DFT results

[r2SCAN with HSE06 band edges] MgSc2S4 [Fd-3m], S vacancy (remark: further charges may be stable): trap level E_t − E_v (+2/0) = 2.29 eV, trap depth E_c − E_t (+2/0) = 0.34 eV
[HSE] Sc4In2O9 [P-3c1], N on O's site, site 6f at 0.31 0 0.25 (remark: further charges may be stable): trap level E_t − E_v (+3/+2) = 1.33 eV, trap depth E_c − E_t (+3/+2) = 4.10 eV, trap level E_t − E_v (+2/0) = 1.62 eV, trap depth E_c − E_t (+2/0) = 3.80 eV, trap level E_t − E_v (0/-1) = 2.23 eV, trap depth E_c − E_t (0/-1) = 3.20 eV
[HSE] Ca2Al2O5 [Ima2], oxygen self-interstitial (O_i) (remark: further charges may be stable): trap level E_t − E_v (0/-2) = 1.59 eV, trap depth E_c − E_t (0/-2) = 3.76 eV
[r2SCAN with HSE06 band edges] MgB4 [Pnma], interstitial hydrogen atom (H_i) (remark: further charges may be stable): trap level E_t − E_v (+1/-1) = 0.34 eV, trap depth E_c − E_t (+1/-1) = 0.33 eV
[DD-RSH-CAM] cubic Sc2O3, interstitial chromium atom (Cr_i) (remark: further charges may be stable): trap level E_t − E_v (+4/+3) = 0.55 eV, trap depth E_c − E_t (+4/+3) = 6.74 eV
[HSE] BaHfF6 [Cmme], barium self-interstitial (Ba_i) (remark: further charges may be stable): trap level E_t − E_v (+2/+1) = 7.79 eV, trap depth E_c − E_t (+2/+1) = 1.73 eV, trap level E_t − E_v (+1/0) = 8.08 eV, trap depth E_c − E_t (+1/0) = 1.45 eV
[HSE] a-Al28.57Mg14.29O57.14 (at.%), interstitial nitrogen atom (N_i), site-averaged (remark: this method failed its lab check; a learned potential made the glass): trap level E_t − E_v (-2/-3) = 3.12 eV, trap depth E_c − E_t (-2/-3) = 2.06 eV, trap level E_t − E_v (+1/-1) = 2.35 eV, trap depth E_c − E_t (+1/-1) = 2.82 eV, trap level E_t − E_v (0/-2) = 2.93 eV, trap depth E_c − E_t (0/-2) = 2.24 eV
[HSE] Sr3(BO3)P [P6_3/mmc], oxygen vacancy (VO): trap level E_t − E_v (+2/+1) = 0.61 eV, trap depth E_c − E_t (+2/+1) = 2.30 eV, trap level E_t − E_v (+1/0) = 1.06 eV, trap depth E_c − E_t (+1/0) = 1.85 eV
[HSE] CsBiF6 [R-3], tin replacing bismuth (SnBi) (remark: further charges may be stable): trap level E_t − E_v (0/-1) = 2.31 eV, trap depth E_c − E_t (0/-1) = 3.09 eV
[r2SCAN with HSE06 band edges] lithium niobate-type ZnGeO3, chromium replacing zinc (CrZn) (remark: further charges may be stable): trap level E_t − E_v (+4/+3) = 0.20 eV, trap depth E_c − E_t (+4/+3) = 3.48 eV, trap level E_t − E_v (+3/+2) = 0.47 eV, trap depth E_c − E_t (+3/+2) = 3.21 eV, trap level E_t − E_v (+2/+1) = 1.07 eV, trap depth E_c − E_t (+2/+1) = 2.61 eV
[HSE] a-La20Al20O60 (at.%), silicon replacing oxygen (SiO), site-averaged (remark: this method failed its lab check; a learned potential made the glass): trap level E_t − E_v (-1/-2) = 3.80 eV, trap depth E_c − E_t (-1/-2) = 1.47 eV, trap level E_t − E_v (+2/0) = 3.94 eV, trap depth E_c − E_t (+2/0) = 1.33 eV, trap level E_t − E_v (0/-2) = 4.13 eV, trap depth E_c − E_t (0/-2) = 1.14 eV
[r2SCAN with HSE06 band edges] trigonal K2GeF6, germanium self-interstitial (Ge_i): trap level E_t − E_v (+2/0) = 4.99 eV, trap depth E_c − E_t (+2/0) = 3.76 eV, trap level E_t − E_v (0/-1) = 7.29 eV, trap depth E_c − E_t (0/-1) = 1.46 eV
[HSE] Bi2GeO5 [Cmc21], Ge on Bi's site: trap level E_t − E_v (+3/+1) = 0.85 eV, trap depth E_c − E_t (+3/+1) = 2.94 eV, trap level E_t − E_v (+1/-1) = 2.44 eV, trap depth E_c − E_t (+1/-1) = 1.35 eV
[DD-RSH-CAM] NaCaSiO3(OH) [P21], O vacancy, site 2a at 0.29 0.69 0.29 (remark: further charges may be stable): trap level E_t − E_v (+2/0) = 4.09 eV, trap depth E_c − E_t (+2/0) = 4.68 eV
[r2SCAN with HSE06 band edges] Zn3P2S8 [P-4n2], interstitial H: trap level E_t − E_v (+1/-1) = 1.96 eV, trap depth E_c − E_t (+1/-1) = 1.49 eV
[DD-RSH-CAM] wurtzite-derived BeSiN2, phosphorus replacing silicon (PSi): trap level E_t − E_v (+1/-1) = 5.97 eV, trap depth E_c − E_t (+1/-1) = 1.54 eV, trap level E_t − E_v (-1/-3) = 6.84 eV, trap depth E_c − E_t (-1/-3) = 0.67 eV
[DD-RSH-CAM] CdGaON [Pca2_1], oxygen vacancy (VO) (remark: further charges may be stable): trap level E_t − E_v (+2/0) = 1.35 eV, trap depth E_c − E_t (+2/0) = 0.73 eV
[HSE] Sr4AlNbO8 [P2_1/c], aluminum vacancy (VAl): trap level E_t − E_v (+1/-1) = 1.76 eV, trap depth E_c − E_t (+1/-1) = 2.85 eV, trap level E_t − E_v (-1/-3) = 2.07 eV, trap depth E_c − E_t (-1/-3) = 2.53 eV
[r2SCAN with HSE06 band edges] Al2GeO4F2 [Pnma], Al on Ge's site (remark: further charges may be stable): trap level E_t − E_v (0/-1) = 2.29 eV, trap depth E_c − E_t (0/-1) = 4.18 eV
[DD-RSH-CAM] CuAlTeSe [Cc], iron replacing copper (FeCu): trap level E_t − E_v (+1/0) = 2.48 eV, trap depth E_c − E_t (+1/0) = 0.23 eV
[r2SCAN with HSE06 band edges] Cu2MgTiS4 [I-42m], niobium replacing titanium (NbTi) (remark: further charges may be stable): trap level E_t − E_v (+1/0) = 1.42 eV, trap depth E_c − E_t (+1/0) = 0.52 eV
[HSE] Ag2InGaTe4 [I-4], indium vacancy (VIn) (remark: further charges may be stable): trap level E_t − E_v (0/-1) = 0.33 eV, trap depth E_c − E_t (0/-1) = 0.80 eV
[r²SCAN] wurtzite GaN [P63mc], Mg on Ga's site next to P on N's site (remark: Mg_Ga–P_N can rearrange into a lower defect): trap level E_t − E_v (0/-1) = 0.66 eV
[r2SCAN with HSE06 band edges] Ga4SnS7 [Pc], sulfur antisite on the tin site (SSn): trap level E_t − E_v (+2/+1) = 0.02 eV, trap depth E_c − E_t (+2/+1) = 3.22 eV, trap level E_t − E_v (+1/0) = 0.37 eV, trap depth E_c − E_t (+1/0) = 2.87 eV, trap level E_t − E_v (0/-2) = 1.58 eV, trap depth E_c − E_t (0/-2) = 1.66 eV